Simulation summary

Crystal, Space group, Theory, Elastic constant C11 [GPa], Elastic constant C12 [GPa], Elastic constant C13 [GPa], Elastic constant C33 [GPa], Elastic constant C44 [GPa], Elastic constant C14 [GPa]
DyAl2Si2, P-3m1, r²SCAN, 142, 52.9, 58.1, 142, 59.6, 16.9